Simulation summary

| compound | symmetry | theory | remark | magnetic moment [μB/formula unit] |
|---|---|---|---|---|
| NbGaAl₂ | I4̄m2, #119 | DFT (r2SCAN) | - | 0.00 |
| RbLaF₄ | P4/mmm, #123 | DFT (PBEsol) | - | 0.00 |
| NaCd₂InTe₄ | I4̄2m, #121 | r2SCAN+rVV10 | - | 0.00 |
| YRh2H6 | C2/m | DFT (r2SCAN) | - | 0.00 |
| HfMoTe₂S₂ | P3m1, #156 | DFT (r2SCAN) | - | 0.00 |
| Tm5ZrMnCo9Si2 | R3m | DFT (r2SCAN) | 4f moments left out; the magnetic order is undecided | 0.00 |
| ScZr₂TiO | P4/mmm, #123 | DFT (r2SCAN) | - | 0.00 |
| Sr2EuAs4 | Fdd2 | DFT (r2SCAN) | the magnetic order is undecided | 7.0 |
| GeSe | P213 | r2SCAN+rVV10 | - | 0.00 |
| Sc3PtO | Pm-3m | DFT (PBE) | - | 0.00 |
| ZnBeGe2N4 | P-42m | r2SCAN+rVV10 | - | 0.00 |
| Mo₄C | P4/mmm, #123 | DFT (r2SCAN) | - | 0.00 |
| In₂CoAu₃Sn₃ | P3m1, #156 | r2SCAN+rVV10 | not the ground state | 2.14 |
| Y3Mn2C6 | P63/m | DFT (r2SCAN) | - | 2.92 |
| Ba₂Sm₂Mn₄O₁₁ | Ibam, #72 | DFT (r2SCAN) | 4f moments left out | 0.00 |
| NbPdB | Cmcm, #63 | r2SCAN+rVV10 | - | 0.00 |